Computed values

Task: estimate the DFT-r2SCAN result for MnFe2Co3 in P4/mmm.
Answer: cell volume V 69.00 Å³, number of atoms in the cell 6 and volume per atom 11.50 Å³

Task: estimate the revTPSS result for YInRh2O6 in Pmc21.
Answer: volume of the conventional unit cell (Z = 2) 224.6 Å³

Task: estimate the MACE-MPA-0 (machine-learned potential) result for MgZnO2 in I-42d.
Answer: volume of the conventional unit cell 196.1 Å³ and number of atoms in the cell 16

Task: estimate the r2SCAN+rVV10 result for Cs2PdI4 in I4/mmm.
Answer: cell volume (Z = 2) 685.9 Å³

Q: What does DFT-PBEsol give for Cs3RbH4 in Pm-3m?
A: The conventional cell volume (8 atoms) is 237.9 Å³.

Task: estimate the DFT-r2SCAN result for Au2BiP2 in Cmcm.
Answer: unit-cell volume (Z = 4) 422.8 Å³ and volume per atom 21.14 Å³

Task: estimate the PET-MAD-S 1.6 (machine-learned potential) result for Zn4SiGe3N8 in P1.
Answer: unit cell volume 186.4 Å³ and number of formula units Z 1

Task: estimate the DFT-PBEsol result for ScIn2Al2N5 in R3m.
Answer: unit cell volume (hexagonal axes, 30 atoms) 395.5 Å³

Q: What does MACE-MPA-0 (machine-learned potential) give for FeCo2Ni3 in C2/m?
A: The conventional cell volume is 133.6 Å³, the number of formula units Z is 2 and the volume per atom is 11.13 Å³.

Task: estimate the PET-OMat-S (machine-learned potential) result for CdHgZnSe3 in C222.
Answer: unit cell volume 671.2 Å³ and number of atoms in the cell 24

Q: What does DFT-r2SCAN give for zinc blende cobalt mononitride?
A: The volume of the unit cell (8 atoms) is 74.84 Å³.

Task: estimate the DFT-PBEsol result for InBSi in P63/mmc.
Answer: cell volume 99.02 Å³ and number of atoms in the cell 6

Q: What does DFT-r2SCAN give for NaLaIn2Cl6 in R3?
A: The unit-cell volume (hexagonal axes, 30 atoms) is 952.3 Å³.

Task: estimate the DFT-r2SCAN result for Ba2BiF in I-42d.
Answer: unit cell volume 561.4 Å³ and number of formula units Z 4

Q: What does DFT-r2SCAN give for LuCuAl4Ge2 in R-3m?
A: The unit-cell volume (hexagonal axes) is 439.8 Å³, the number of formula units Z is 3 and the volume per atom is 18.32 Å³.

Q: What does MACE-MPA-0 (machine-learned potential) give for ScZr2Au6 in C2/m?
A: The volume of the unit cell (Z = 2) is 345.1 Å³.

Task: estimate the DFT (LDA) result for wurtzite aluminum monophosphide in P63mc.
Answer: unit cell volume (4 atoms) 80.99 Å³

Task: estimate the DFT-PBEsol result for Mg3RhGa2 in Immm.
Answer: conventional cell volume (12 atoms) 213.0 Å³

Task: estimate the DFT-PBEsol result for ilmenite-type manganese metastannate.
Answer: volume of the conventional unit cell (hexagonal axes) 358.9 Å³, number of atoms in the cell 30 and volume per atom 11.96 Å³

Q: What does DFT-r2SCAN give for Cu2HfSe3 in Cc?
A: The volume of the conventional unit cell is 549.6 Å³, the number of atoms in the cell is 24 and the volume per atom is 22.90 Å³.

Q: What does PBE+D3(BJ) give for Ga3AlN4 in P3m1?
A: The unit cell volume is 92.75 Å³, the number of formula units Z is 1 and the volume per atom is 11.59 Å³.

Q: What does DFT-PBE give for CuAu-ordered GaAlN2 in P-4m2?
A: The unit cell volume is 44.93 Å³ and the number of formula units Z is 1.

Task: estimate the DFT-r2SCAN result for CdBeS2 in I-42d.
Answer: conventional cell volume 304.6 Å³, number of formula units Z 4 and volume per atom 19.04 Å³

Task: estimate the PET-OMat-S+D3(BJ) (machine-learned potential) result for AgSi2P3 in Imm2.
Answer: volume of the conventional unit cell (12 atoms) 228.1 Å³ and volume per atom 19.01 Å³

Task: estimate the DFT (LDA) result for Ba3Mg2Cu2Sb4 in P-3m1.
Answer: cell volume V 313.9 Å³, number of atoms in the cell 11 and volume per atom 28.54 Å³

Q: What does r2SCAN+rVV10 give for HfIrSi2 in Pmn21?
A: The cell volume (Z = 2) is 119.9 Å³ and the volume per atom is 14.99 Å³.

Task: estimate the EAM (force field) result for Au5Cu in P4/mmm.
Answer: volume of the unit cell 96.81 Å³ and number of formula units Z 1

Task: estimate the DFT-r2SCAN result for La2HAsO in I-4m2.
Answer: unit-cell volume (Z = 2) 194.6 Å³ and volume per atom 19.46 Å³

Task: estimate the BEEF-vdW result for Mg3IrAu2 in P4/mmm.
Answer: unit-cell volume (Z = 1) 104.3 Å³

Q: What does DFT-PBEsol give for delafossite CuScO2 in R-3m?
A: The unit cell volume (hexagonal axes, Z = 3) is 151.3 Å³.

Q: What does r2SCAN+U give for CdNiF6 in R-3?
A: The unit cell volume (hexagonal axes) is 294.0 Å³ and the number of atoms in the cell is 24.

Q: What does DFT-PBEsol give for Hf4ZrTiN4 in P2/m?
A: The cell volume V is 133.0 Å³, the number of formula units Z is 1 and the volume per atom is 13.30 Å³.